r2SCAN meta-GGA gives hexagonal MnBe2 in P6_3/mmc, #194 a distance to the convex hull of 0.0 meV/atom, a cohesive energy (E_coh) of 3.85 eV per atom, a density of states at the Fermi energy of 0.19 per eV per atom, a γ_band of 1.35 mJ/(mol K²) and a mass per unit volume of 4.32 g cm⁻³. In the lab, MnBe2 (P63/mmc) shows a density of 4.494 g/cm³ (X-ray density).
r2SCAN meta-GGA predicts that cubic Cr4GeSe8 in F-43m, #216 has a distance to the convex hull of 14 meV/atom, a cohesive energy (E_coh) of 3.63 eV per atom, a density of states at the Fermi energy of 0.06 per eV per atom, a γ_band of 1.7 mJ/(mol K²) and a mass per unit volume of 5.25 g cm⁻³.
r2SCAN+rVV10 gives Y5AlBi2 in Pbam a distance to the convex hull of 48 meV/atom, a cohesive energy (E_coh) of 4.50 eV per atom, a density of states at the Fermi energy of 0.54 per eV per atom, a γ_band of 10.16 mJ/(mol K²), a mass per unit volume of 6.42 g cm⁻³ and a SOC-corrected formation energy of -0.663 eV per atom.
r2SCAN meta-GGA gives tetragonal Y2Co4InGe3 in P-4m2, #115 a distance to the convex hull of 140 meV/atom, a cohesive energy (E_coh) of 4.49 eV per atom, a density of states at the Fermi energy of 0.55 per eV per atom, a γ_band of 12.9 mJ/(mol K²) and a mass per unit volume of 7.48 g cm⁻³.
r2SCAN, harmonic, at constant volume predicts that monoclinic Zr2Au in C2/m, #12 (element: Au) has a harmonic heat capacity at 298 K by r2SCAN of 72.0 J/(mol K).
PBEsol+DMFT predicts that hexagonal Zr4NiGaN2 in P-6m2, #187 (at the lattice parameters of Ti4NiGaN2) has a Sommerfeld coefficient of 14.072 mJ/(mol K²).
r2SCAN meta-GGA gives monoclinic AgIn in C2/m, #12 a distance to the convex hull of 51 meV/atom, a cohesive energy (E_coh) of 2.64 eV per atom, a density of states at the Fermi energy of 0.29 per eV per atom, a γ_band of 1.36 mJ/(mol K²) and a mass per unit volume of 8.86 g cm⁻³.
r2SCAN meta-GGA predicts that hexagonal BaMg3Rh2 in P6/mmm, #191 has a distance to the convex hull of 115 meV/atom, a cohesive energy (E_coh) of 3.28 eV per atom, a density of states at the Fermi energy of 0.40 per eV per atom, a γ_band of 5.64 mJ/(mol K²) and a mass per unit volume of 5.22 g cm⁻³.
r2SCAN meta-GGA gives trigonal U2PN2 in P-3m1, #164 a distance to the convex hull of 0.0 meV/atom, a cohesive energy (E_coh) of 6.38 eV per atom, a density of states at the Fermi energy of 0.54 per eV per atom, a γ_band of 6.40 mJ/(mol K²), a mass per unit volume of 10.76 g cm⁻³ and a SOC-corrected formation energy of -1.663 eV per atom.
PET-OMAD-S (machine-learned potential) predicts that trigonal Fe3TiSi2 in P-3m1, #164 has an average linear thermal expansion coefficient at room temperature of 8.194 ppm/°C, an average Grüneisen parameter at room temperature of 1.751 and a Cp at room temperature of 128.88 J/(mol K).
r2SCAN meta-GGA gives tetragonal Ag2CuSnS4 in I-4, #82 a distance to the convex hull of 18 meV/atom, a cohesive energy (E_coh) of 3.40 eV per atom, a density of states at the Fermi energy of 0.65 per eV per atom, a γ_band of 12.32 mJ/(mol K²), a mass per unit volume of 4.93 g cm⁻³ and a SOC-corrected formation energy of -0.305 eV per atom.
PBEsol+DMFT predicts that NiAs-type cobaltous sulfide (CoS) has a Sommerfeld coefficient of 3.872 mJ/(mol K²).
r2SCAN+U gives Sc2GaVO6 in R3 a molar heat capacity at constant volume at 50 K of 15 J/(mol K), a molar heat capacity at constant volume at 100 K of 62 J/(mol K), a molar heat capacity at constant volume at 200 K of 146 J/(mol K), a molar heat capacity at constant volume at 298 K of 190 J/(mol K), a molar heat capacity at constant volume at 600 K of 232 J/(mol K) and a molar heat capacity at constant volume at 1000 K of 243 J/(mol K).
r2SCAN meta-GGA predicts that orthorhombic BaTl3 in Cmcm, #63 has a distance to the convex hull of 4 meV/atom, a cohesive energy (E_coh) of 2.46 eV per atom, a density of states at the Fermi energy of 0.55 per eV per atom, a γ_band of 5.16 mJ/(mol K²), a mass per unit volume of 9.44 g cm⁻³ and a SOC-corrected formation energy of -0.440 eV per atom.
r2SCAN+rVV10 gives a-Si0.53B0.22Ca0.18Y0.07O1.02N0.44 (remark: a learned potential made the glass) a phonon contribution to the entropy at room temperature of 1.71 k_B per atom and a zero-point energy of 102 meV/atom.
r2SCAN+rVV10 predicts that monoclinic platinic sulfate (Pt(SO4)2) in C2/m, #12 has a vibrational entropy S_vib at T = 100 K of 56 J/(mol K), a vibrational entropy S_vib at T = 200 K of 123 J/(mol K), a vibrational entropy S_vib at T = 298 K of 184 J/(mol K), a vibrational entropy S_vib at T = 600 K of 327 J/(mol K) and a vibrational entropy S_vib at T = 1000 K of 453 J/(mol K).
r2SCAN meta-GGA predicts that monoclinic AuAsO3 in C2/m, #12 has a distance to the convex hull of 57 meV/atom, a cohesive energy (E_coh) of 3.79 eV per atom, a density of states at the Fermi energy of 0.03 per eV per atom, a γ_band of 0.35 mJ/(mol K²), a mass per unit volume of 8.29 g cm⁻³ and a SOC-corrected formation energy of -0.824 eV per atom.
r2SCAN meta-GGA gives tetragonal CaCu2Ge2 in I4/mmm, #139 a vibrational entropy S_vib at T = 50 K of 17.5 J/(mol K), a vibrational entropy S_vib at T = 100 K of 59.0 J/(mol K), a vibrational entropy S_vib at T = 200 K of 127.5 J/(mol K), a vibrational entropy S_vib at T = 298 K of 173.5 J/(mol K), a vibrational entropy S_vib at T = 600 K of 258.5 J/(mol K) and a vibrational entropy S_vib at T = 1000 K of 321.5 J/(mol K).
r2SCAN+rVV10 gives a-Ta2O5–Nb2O5–ZrO2–HfO2 (43.2 mol% Ta2O5, 16.8 mol% Nb2O5, 24 mol% ZrO2, 16 mol% HfO2) (remark: a learned potential made the glass) a phonon contribution to the entropy at room temperature of 2.38 k_B per atom and a zero-point energy of 71.2 meV/atom.
r2SCAN+U predicts that rhombohedral CsCr(CO3)2 in R-3, #148 has a vibrational entropy S_vib at T = 50 K of 21 J/(mol K), a vibrational entropy S_vib at T = 100 K of 56 J/(mol K), a vibrational entropy S_vib at T = 200 K of 123 J/(mol K), a vibrational entropy S_vib at T = 298 K of 179 J/(mol K), a vibrational entropy S_vib at T = 600 K of 305 J/(mol K) and a vibrational entropy S_vib at T = 1000 K of 417 J/(mol K).
r2SCAN meta-GGA predicts that rhombohedral BaIr2Zn in R-3m, #166 has a distance to the convex hull of 37 meV/atom, a cohesive energy (E_coh) of 4.76 eV per atom, a density of states at the Fermi energy of 0.67 per eV per atom, a γ_band of 6.28 mJ/(mol K²), a mass per unit volume of 10.11 g cm⁻³ and a SOC-corrected formation energy of -0.317 eV per atom.
r2SCAN meta-GGA predicts that rhombohedral Ac6SbO12 in R-3, #148 has a distance to the convex hull of 56 meV/atom, a cohesive energy (E_coh) of 6.22 eV per atom, a density of states at the Fermi energy of 0.64 per eV per atom, a γ_band of 28.5 mJ/(mol K²), a mass per unit volume of 8.25 g cm⁻³ and a SOC-corrected formation energy of -3.178 eV per atom.
r2SCAN meta-GGA gives FePt5Cu2 in I4/mmm a distance to the convex hull of 11 meV/atom, a cohesive energy (E_coh) of 5.34 eV per atom, a density of states at the Fermi energy of 0.50 per eV per atom, a γ_band of 9.52 mJ/(mol K²), a mass per unit volume of 17.09 g cm⁻³ and a SOC-corrected formation energy of -0.212 eV per atom.
PBEsol+DMFT gives trigonal HfTiN2 in P-3m1, #164 a Sommerfeld coefficient of 3.468 mJ/(mol K²).
PBEsol+DMFT predicts that Nb2Ir3 in Immm has a Sommerfeld coefficient of 10.795 mJ/(mol K²).
PBEsol+DMFT predicts that cubic V2Ir in Fd-3m, #227 has a Sommerfeld coefficient of 3.729 mJ/(mol K²).
r2SCAN meta-GGA predicts that Y2Au2Al3 in C2/m has a distance to the convex hull of 45 meV/atom, a cohesive energy (E_coh) of 4.45 eV per atom, a density of states at the Fermi energy of 0.30 per eV per atom, a γ_band of 4.97 mJ/(mol K²), a mass per unit volume of 7.71 g cm⁻³ and a SOC-corrected formation energy of -0.786 eV per atom.
PBEsol+DMFT gives cubic Sc2Ni2Se7 in Fd-3m, #227 a Sommerfeld coefficient of 16.10 mJ/(mol K²).
PBEsol+DMFT predicts that D019 Co3Pt has a Sommerfeld coefficient of 80.96 mJ/(mol K²).
r2SCAN+rVV10 predicts that amorphous Si60H40 at 2.170 g/cm³ (remark: a learned potential made the glass) has a phonon contribution to the entropy at room temperature of 1.76 k_B per atom and a zero-point energy of 122 meV/atom.
PBEsol+DMFT gives orthorhombic NbMoSi2 in Imm2, #44 a Sommerfeld coefficient of 5.608 mJ/(mol K²).
r2SCAN meta-GGA gives orthorhombic VRu3P2 in Pmc2_1, #26 a distance to the convex hull of 0.0 meV/atom, a cohesive energy (E_coh) of 5.72 eV per atom, a density of states at the Fermi energy of 0.26 per eV per atom, a γ_band of 3.72 mJ/(mol K²) and a mass per unit volume of 8.79 g cm⁻³.